Q: What does r2SCAN meta-GGA give for MnV2Ti2 (space group No. 139)?
A: The unit cell volume is 147.1 Å³, the number of atoms in the cell is 10 and the volume per atom is 14.71 Å³.

Q: What does OFR2 give for D022 VNi3 (space group I4/mmm)?
A: The unit cell volume (Z = 2) is 86.24 Å³.

Task: estimate the vdW-DF-cx result for Ge3Si (space group No. 115).
Answer: unit cell volume 90.44 Å³ and number of formula units Z 1

Task: estimate the r2SCAN meta-GGA result for rock salt CaO (space group No. 225).
Answer: unit cell volume (Z = 4) 110.2 Å³